Q: What does PET-OMAD-S (machine-learned potential) give for Ba$_{2}$PSbS$_{6}$ (space group Fm$\bar{3}$m)?
A: The unit-cell volume is 912.0 Å³ and the number of formula units Z is 4.

Q: What does PBE give for Al$_{4}$Co$_{3}$ (space group C2/m)?
A: The volume of the conventional unit cell is 199.4 Å³ and the number of formula units Z is 2.

Q: What does r2SCAN give for TaRuPb$_{2}$O$_{6}$ (space group P4/mmm)?
A: The conventional cell volume (Z = 1) is 129.7 Å³.

Task: estimate the r²SCAN+rVV10 result for SnSbTe (space group R-3m).
Answer: volume of the conventional unit cell (hexagonal axes, Z = 6) 589.5 Å³

Task: estimate the PBEsol result for VHfN$_{2}$ (space group P$\bar{6}$m2).
Answer: unit cell volume (Z = 1) 47.14 Å³

Q: What does PBEsol give for Cd$_{4}$SeTe$_{3}$ (space group P3m1)?
A: The unit-cell volume (8 atoms) is 258.9 Å³.

Q: What does r²SCAN+rVV10 give for β-brass (ZnCu) (space group Pm-3m)?
A: The unit cell volume (2 atoms) is 24.69 Å³.

Task: estimate the r2SCAN result for CsCe(SeO4)2 (space group P-3).
Answer: conventional cell volume (12 atoms) 243.2 Å³

Q: What does mBEEF give for MgBa$_{2}$F$_{6}$ (space group P$\bar{3}$m1)?
A: The unit cell volume (9 atoms) is 132.2 Å³.

Q: What does r2SCAN give for In$_{4}$TlI$_{4}$Br (space group Immm)?
A: The conventional cell volume (20 atoms) is 827.5 Å³.

Q: What does PBEsol give for SiGe (space group Fm-3m)?
A: The volume of the conventional unit cell is 140.3 Å³ and the number of atoms in the cell is 8.

Q: What does HSE06 give for Cd$_{5}$MgTe$_{6}$ (space group C222)?
A: The volume of the conventional unit cell (Z = 2) is 841.0 Å³.

Q: What does PBEsol give for Ag$_{2}$Sb$_{8}$O$_{21}$ (space group C2/m)?
A: The volume of the unit cell is 723.6 Å³, the number of atoms in the cell is 62 and the volume per atom is 11.67 Å³.

Task: estimate the WC result for RuN (space group F-43m).
Answer: cell volume (Z = 4) 91.69 Å³

Task: estimate the HSE06 result for neptunium (Np) (space group P4/nmm).
Answer: unit-cell volume (4 atoms) 71.08 Å³

Q: What does r2SCAN give for SnNi$_{2}$Ca$_{2}$ (space group C2/c)?
A: The cell volume V (Z = 4) is 413.2 Å³.

Q: What does LDA give for GaPt$_{2}$V (space group P6$_{3}$/mmc)?
A: The conventional cell volume (Z = 2) is 119.7 Å³.

Q: What does r2SCAN give for tantalum oxynitride (TaON) (space group P2$_{1}$/c)?
A: The unit-cell volume (Z = 4) is 156.0 Å³ and the volume per atom is 13.00 Å³.

Task: estimate the r²SCAN+rVV10 result for GaCsS$_{3}$ (space group P2$_{1}$/c).
Answer: volume of the conventional unit cell (20 atoms) 565.0 Å³

Q: What does HSE06 give for AgI3 (space group R-3m)?
A: The cell volume V (hexagonal axes, 12 atoms) is 489.5 Å³ and the volume per atom is 40.79 Å³.

Task: estimate the r²SCAN+U result for MnZn$_{4}$O$_{5}$ (space group I$\bar{4}$).
Answer: volume of the conventional unit cell 242.2 Å³ and number of atoms in the cell 20

Q: What does r2SCAN give for LaZn11 (space group I41/amd)?
A: The cell volume V is 755.5 Å³ and the number of atoms in the cell is 48.

Q: What does r²SCAN-L give for V2WSi6 (space group C222)?
A: The unit cell volume is 232.2 Å³ and the number of atoms in the cell is 18.

Q: What does r²SCAN+rVV10 give for C$_{8}$H$_{24}$F$_{6}$N$_{2}$Tc (space group R$\bar{3}$)?
A: The unit cell volume (hexagonal axes) is 1047 Å³, the number of atoms in the cell is 123 and the volume per atom is 8.510 Å³.